Computed values

Compound  Space group  System  Theory  Result
tetragonal Bi2Mg5Te2  No. 122  sodium at the magnesium position  r²SCAN+rVV10, against HSE06's band edges  acceptor CTL w.r.t. VBM 0.23 eV; deepest defect level measured from the nearest band edge 0.23 eV
triclinic AgP15  No. 2  boron at the phosphorus position  r²SCAN+rVV10, against HSE06's band edges  acceptor CTL w.r.t. VBM 0.98 eV; deepest defect level measured from the nearest band edge 0.67 eV; peak emission energy Eem of the defect 0.46 eV; classical energy barrier to non-radiative capture at the defect 0.11 eV